Computed values

At the r2SCAN+rVV10 level, RbTlPb2I6 (R3) shows a volume of the conventional unit cell (hexagonal axes) of 1384 Å³ and a number of atoms in the cell of 30.
At the HSE level, Au3CuTa4Zr4 (I4mm) shows a cell volume V (Z = 2) of 452.1 Å³ and a volume per atom of 18.84 Å³.
At the r²SCAN level, WMoN2 (Amm2) shows a unit cell volume (32 atoms) of 326.9 Å³ and a volume per atom of 10.22 Å³.
According to LDA, WZrC2 (R-3m) has a unit cell volume (hexagonal axes, Z = 3) of 133.8 Å³ and a volume per atom of 11.15 Å³.
At the r²SCAN level, CCr2N (P-6m2) shows a cell volume V of 32.12 Å³ and a number of formula units Z of 1.
At the GGA-PBEsol level, AuLaO2 (R-3m) shows a cell volume (hexagonal axes, 12 atoms) of 227.0 Å³.
At the GGA-PBE level, ordered Sn0.25Si0.625Ge0.125 (P3m1) shows a unit cell volume of 195.7 Å³, a number of atoms in the cell of 8 and a volume per atom of 24.46 Å³.
At the r²SCAN level, Au2GaSi2 (C2/m) shows a volume of the unit cell (Z = 16) of 1527 Å³.